Calculated properties

1. CN3TaV3 (P4mm): PET-OMat-S (machine-learned potential) softest optical mode frequency at q = 0 (negative if unstable) -49.07 cm-1
2. Mg2PbSnTe4 (Pmm2): PBEsol softest optical mode frequency at q = 0 (negative if unstable) 35.26 cm-1